Calculated properties

crystal	space group	system	theory	remark	result
Ir13Ni3	Amm2, #38	-	DFT (r2SCAN)	-	states at the Fermi level per eV per atom of its element (Ni 3d) 1.29; states at the Fermi level per eV per atom of its element (Ir 5d) 0.98
Ag2AuAl	C2/m	-	DFT (r2SCAN)	-	permittivity at 633 nm (ε1) -11; permittivity at 633 nm (ε2) 13
AlLiO8Se2	C2/m, #12	-	rMS-RPBEl	doubtful: it relaxed to a cell whose proportions differ from the given one's by over 8%	formation energy -1.2 eV per atom
Cd4Mg2SSe4Te	C2/m, #12	under biaxial strain of -1.5% in the (001) plane	SevenNet-l3i5 (machine-learned potential)	without LO-TO splitting	highest zone-center phonon frequency 238 cm⁻¹